We ran DFT-r2SCAN on Zr<sub>2</sub>RuIr<sub>3</sub>Si<sub>4</sub> in No. 115 and found that its average Zr Bader charge is 1.80 e, its average Ru Bader charge is -1.03 e, its average Ir Bader charge is -2.64 e and its average Si Bader charge is 1.34 e.

When Au<sub>2</sub>SbS<sub>2</sub> in No. 12 is calculated with r2SCAN+rVV10, the average Au Bader charge is 0.10 e, the average Sb Bader charge is 0.81 e and the average S Bader charge is -0.50 e.

We ran DFT-r2SCAN on BiNi<sub>2</sub>Se<sub>3</sub> in No. 164 and found that its average Bi Bader charge is 0.73 e, its average Ni Bader charge is 0.34 e and its average Se Bader charge is -0.47 e.

When Nd2O2Te in I4/mmm is calculated with DFT-r2SCAN, the average Nd Bader charge is 2.07 e, the average O Bader charge is -1.40 e and the average Te Bader charge is -1.35 e.

We ran r2SCAN+rVV10 on Cs<sub>2</sub>Ce<sub>2</sub>NpS<sub>6</sub> in No. 12 and found that its average Cs Bader charge is 0.82 e, its average Ce Bader charge is 1.89 e, its average Np Bader charge is 2.05 e and its average S Bader charge is -1.24 e.

When RbRuBrCl6 in P1 is calculated with r2SCAN+rVV10, the average Rb Bader charge is 0.88 e, the average Ru Bader charge is 1.41 e, the average Br Bader charge is 0.14 e and the average Cl Bader charge is -0.41 e.

We ran DFT-r2SCAN on CaB<sub>2</sub>TeO<sub>6</sub> in No. 148 and found that its average Ca Bader charge is 1.66 e, its average B Bader charge is 2.41 e, its average Te Bader charge is 2.47 e and its average O Bader charge is -1.49 e.

We ran DFT-r2SCAN on Ba<sub>6</sub>Sr<sub>2</sub>RhPt in No. 225 and found that its average Ba Bader charge is 0.86 e, its average Sr Bader charge is -0.73 e, its average Rh Bader charge is -1.92 e and its average Pt Bader charge is -1.78 e.